DFT results

With r²SCAN+rVV10, we obtain for cubic ZrB12 in Fm-3m a unit cell volume of 403.0 Å³ and a number of formula units Z of 4.
With HSE06+D3, we obtain for cubic In3AlAs4 in P-43m a cell volume V of 207.0 Å³, a number of formula units Z of 1 and a volume per atom of 25.88 Å³.
With DFT (PBEsol), we obtain for Li2Al2SeS3 in C2 a volume of the conventional unit cell of 325.5 Å³ and a number of formula units Z of 2.
With DFT (PBEsol), we obtain for orthorhombic SnSiO4 in Cmmm a volume of the conventional unit cell of 119.4 Å³ and a number of formula units Z of 2.
Calculations on DyYbHf in Pmmn with r2SCAN meta-GGA yield a volume of the unit cell (Z = 8) of 687.6 Å³ and a volume per atom of 28.65 Å³.
With r²SCAN+U, we obtain for monoclinic Ce5Nb2O12 in C2/m a unit-cell volume of 576.8 Å³ and a number of formula units Z of 2.
With PET-MAD-S 1.6 (machine-learned potential), we obtain for orthorhombic GeSi7 in Fmm2 a unit cell volume (32 atoms) of 654.8 Å³.
With PET-OMAD-S (machine-learned potential), we obtain for scrutinyite-type SnO2 a volume of the conventional unit cell of 143.1 Å³ and a number of atoms in the cell of 12.
With r²SCAN+rVV10, we obtain for triclinic Mn2MoCl7 in P1 a conventional cell volume (Z = 2) of 462.6 Å³.
Calculations on KC4 in Immm with r²SCAN+rVV10 yield a unit cell volume (20 atoms) of 380.4 Å³.
With DFT (PBEsol), we obtain for monoclinic TiVGeSi3 in C2 a unit cell volume (Z = 2) of 162.1 Å³.
Calculations on monoclinic Ta2O5 in C2/m with MS2 yield a unit cell volume (14 atoms) of 248.0 Å³.
Calculations on C28H32CdN2O4P2S4 in P-1 with r²SCAN+rVV10 yield a cell volume V of 780.4 Å³, a number of atoms in the cell of 73 and a volume per atom of 10.69 Å³.
With CHGNet 0.3.0 (machine-learned potential), we obtain for cubic Sr3CaSe4 in Pm-3m a conventional cell volume of 243.3 Å³ and a number of formula units Z of 1.
With HSE12s, we obtain for tetragonal MoRh3Al2 in P4/mmm a volume of the unit cell (Z = 1) of 79.90 Å³.
With r²SCAN+U, we obtain for RbPbCrF6 in P3 a volume of the unit cell (9 atoms) of 138.2 Å³.
With RPBE, we obtain for tetragonal TiWNiCu in P4mm a unit cell volume of 56.25 Å³ and a number of formula units Z of 1.
With PET-MAD-S 1.6 (machine-learned potential), we obtain for tetragonal AgCd2AlSe4 in I-42m a cell volume of 426.2 Å³ and a number of formula units Z of 2.
Calculations on HfV2B6 in P6/mmm with MACE-MPA-0 (machine-learned potential) yield a unit cell volume (9 atoms) of 77.11 Å³.
With r²SCAN+rVV10, we obtain for rhombohedral Cs2AuH2 in R-3m a cell volume V (hexagonal axes, 15 atoms) of 654.1 Å³ and a volume per atom of 43.61 Å³.
Calculations on α′-CoFe with AM05 yield a unit cell volume (Z = 1) of 21.85 Å³ and a volume per atom of 10.93 Å³.
With DFT (PBEsol), we obtain for Sc2HgAl in P4/mmm a unit cell volume of 79.65 Å³ and a number of formula units Z of 1.
Calculations on trigonal MgCd5S3Te3 in P3m1 with DFT (PBEsol) yield a unit cell volume of 349.3 Å³ and a number of atoms in the cell of 12.
With DFT (PBEsol), we obtain for hexagonal NaCl in P6_3/mmc a cell volume (4 atoms) of 107.6 Å³.